DFT results

Q: What does mBEEF give for Cu5Si (R32) (on the lattice of Cu5Ge)?
A: The density of states within about 0.2 eV of the Fermi level is 0.285 states/eV per atom.

Q: What does r²SCAN give for Nb₈W(110) surface (I4/mmm, #139) (d_slab = 13.8 Å)?
A: The density of states within about 0.2 eV of the Fermi level is 1.217 states/eV per atom.

Q: What does r2SCAN+rVV10+SOC give for ZnSc₂In (Cmcm, #63) (remark: doubtful: the cells may differ in a second way, such as a distortion that only some of them made, so their differences needn't come from the stated change)?
A: The density of states within about 0.2 eV of the Fermi level is 0.699 states/eV per atom.

Q: What does r²SCAN give for BaAgGa₃ (I4mm, #107)?
A: The density of states within about 0.2 eV of the Fermi level is 0.399 states/eV per atom, the Drude plasma energy (mean over directions) is 5.536 eV, the Drude plasma energy (in the basal plane) is 6.007 eV, the resistivity times mean free path, ρλ (mean over directions) is 13.33 10⁻¹⁶ Ω m², the resistivity times mean free path, ρλ (in the basal plane) is 11.16 10⁻¹⁶ Ω m² and the resistivity times mean free path, ρλ (along c) is 21.81 10⁻¹⁶ Ω m².

Q: What does r²SCAN give for Hf₅Ga₂C₃ (R3̄m, #166) (12 GPa)?
A: The density of states within about 0.2 eV of the Fermi level is 0.216 states/eV per atom.

Task: estimate the rMS-RPBEl result for LuBi (Pm-3m).
Answer: density of states within about 0.2 eV of the Fermi level 0.865 states/eV per atom

Q: What does r²SCAN give for WMo₃VC₅ (Amm2, #38) (uniaxial strain ε = +1% along [001])?
A: The density of states within about 0.2 eV of the Fermi level is 0.372 states/eV per atom, the energy relative to the unstrained cell is 1.491 meV/atom and the uniaxial stress, positive in tension is 4.975 GPa.

Task: estimate the vdW-DF-cx result for Rh₅Co (P3̄m1, #164).
Answer: density of states within about 0.2 eV of the Fermi level 1.288 states/eV per atom, spin polarisation near the Fermi level -6.12 % and largest spin moment on one atom 1.615 μB

Task: estimate the HSE06+D3(BJ) result for HfNbPtS₆ (P3m1, #156) (uniaxial strain ε = -1% along [112̄0]).
Answer: density of states within about 0.2 eV of the Fermi level 0.184 states/eV per atom

Q: What does rVV10 give for fluorite-type cobalt disilicide (Fm3̄m, #225) (uniaxial strain ε = -1% along [111])?
A: The density of states within about 0.2 eV of the Fermi level is 0.361 states/eV per atom, the mean Fermi velocity is 7.204 10⁵ m/s, the energy relative to the unstrained cell is 1.052 meV/atom and the uniaxial stress, positive in tension is -2.469 GPa.

Task: estimate the vdW-DF-cx result for a (001) film of CaPdIn2 (about 8 Å thick, with Al for the outermost In) (remark: doubtful).
Answer: density of states within about 0.2 eV of the Fermi level 0.518 states/eV per atom

Q: What does rev-vdW-DF2 give for NbPtS₂Se₂ (Pm, #6) (2 GPa)?
A: The density of states within about 0.2 eV of the Fermi level is 0.483 states/eV per atom.

Q: What does LAK give for HfW (P21/m) (on the lattice of TiW)?
A: The density of states within about 0.2 eV of the Fermi level is 0.838 states/eV per atom and the mean Fermi velocity is 4.371 10⁵ m/s.

Q: What does GGA-PBEsol give for FeCu₂Co₂Pt₄ (Cm, #8)?
A: The density of states within about 0.2 eV of the Fermi level is 0.883 states/eV per atom, the spin polarisation near the Fermi level is -56.91 % and the largest spin moment on one atom is 2.908 μB.

Q: What does r²SCAN give for Mn3FePt4 (P4/mmm) (remark: not the ground state)?
A: The density of states within about 0.2 eV of the Fermi level is 0.369 states/eV per atom, the spin polarisation near the Fermi level is -39.24 %, the shear modulus (Hill average) is 79.98 GPa, the Young's modulus (Hill average) is 209.6 GPa, the elastic constant C11 is 288.5 GPa and the elastic constant C12 is 106.5 GPa.

Q: What does rSCAN give for Ti2IrSi5 (C222) (on the lattice of Ti2IrAl5)?
A: The density of states within about 0.2 eV of the Fermi level is 0.533 states/eV per atom.

Task: estimate the SG4 result for LaPt4Pd (P-6m2).
Answer: density of states within about 0.2 eV of the Fermi level 0.713 states/eV per atom

Q: What does LDA give for Ca₂ZnCd₃Ga₂Al₂ (C2, #5)?
A: The density of states within about 0.2 eV of the Fermi level is 0.345 states/eV per atom.

Q: What does r²SCAN give for CeZnIn (P6₃/mmc, #194) (remark: doubtful: it relaxed to a cell whose proportions differ from the given one's by over 8%)?
A: The density of states within about 0.2 eV of the Fermi level is 2.518 states/eV per atom, the spin polarisation near the Fermi level is 82.29 % and the largest spin moment on one atom is 0.813 μB.

Q: What does GGA-PBEsol give for RuNiGe (P4/nmm, #129)?
A: The density of states within about 0.2 eV of the Fermi level is 1.230 states/eV per atom, the spin polarisation near the Fermi level is -21.26 %, the elastic constant C11 is 230.2 GPa, the elastic constant C12 is 234.5 GPa, the elastic constant C13 is 182.2 GPa and the elastic constant C33 is 343.3 GPa.

Task: estimate the GGA-PBEsol result for CoPt₆Sn (P4/mmm, #123) ((001)-plane biaxial strain: +1%).
Answer: density of states within about 0.2 eV of the Fermi level 1.143 states/eV per atom, spin polarisation near the Fermi level -37.06 %, largest spin moment on one atom 2.176 μB, orbital moment of the most magnetic element 0.052 μB, energy relative to the unstrained cell 2.278 meV/atom and mean in-plane stress, positive in tension 2.340 GPa

Task: estimate the GGA-PBEsol result for MnPt7 (Cmmm).
Answer: density of states within about 0.2 eV of the Fermi level 1.218 states/eV per atom, spin polarisation near the Fermi level 21.74 % and largest spin moment on one atom 3.619 μB

Task: estimate the HSE result for MnCu₂Ga (Fm3̄m, #225).
Answer: density of states within about 0.2 eV of the Fermi level 0.253 states/eV per atom, spin polarisation near the Fermi level -14.64 %, shear modulus (Hill average) 36.94 GPa, Young's modulus (Hill average) 99.19 GPa, elastic constant C11 116.3 GPa and elastic constant C12 99.23 GPa

Q: What does HSEsol give for Hf3Zr (Cmmm)?
A: The density of states within about 0.2 eV of the Fermi level is 1.113 states/eV per atom and the mean Fermi velocity is 4.826 10⁵ m/s.